Within MS-B86bl, Al4Gd2PtSi2 in I4/mmm (remark: other calculations of this phase find no net moment) is found to have a total spin moment per formula unit of 14.28 μB. C2Fe3Ge in P6_3/mmc was studied in PBEsol (remark: another spin order may be lower), where its magnetic moment equals 1.83 μB per formula unit. Within PBE, L21 MnRu2Sb is found to have a magnetic moment of 4.03 μB per formula unit. Cu3F6Fe in P-31m was studied in r2SCAN+U, where its total magnetic moment equals 0.00 μB/formula unit. IrLuO4 in P2_1/c was studied in HSE06, where its total magnetic moment per formula unit equals 0.00 μB. CuMgO2 in Pmn2_1 was studied in PBE+U (remark: another spin order may be lower), where its net magnetic moment equals 1.00 μB per formula unit. double perovskite Ba2FeMoO6 in Fm-3m was studied in WC, where its magnetic moment equals 4.00 μB per formula unit. Within r2SCAN, AuInCl4 in C2/c is found to have a net moment per formula unit of 0.00 μB. Within r2SCAN, Sc4Co7Ge6 in Im-3m is found to have a total magnetic moment of 0.00 μB/formula unit. As2Pd4Sr in Cmmm was studied in r2SCAN, where its magnetic moment equals 0.00 μB per formula unit. Co7Ti2 in Fmmm was studied in r2SCAN (remark: doubtful), where its magnetic moment equals 9.48 μB/formula unit. Within r2SCAN+D4, Cl12HfMo6S14 in R-3m is found to have a magnetic moment of 0.00 μB per formula unit. O4Pb2Si in Cc was studied in PBE, where its net magnetic moment equals 0.00 μB per formula unit. Au11Ge7Ni6 in P2_1 was studied in r2SCAN, where its net moment per formula unit equals 0.00 μB. Within PBE+D3(BJ), V2SSe3 in P3m1 (remark: another spin order may be lower) is found to have a net moment of 1.66 μB/formula unit. BiCeNi in F-43m was studied in r2SCAN, where its total spin moment equals 0.90 μB per formula unit.